{"formula": "Ag₂Au₂Zn₇", "sg": "Imm2, orthorhombic", "xc": "r2SCAN", "states at the Fermi level [per eV per atom]": 0.21}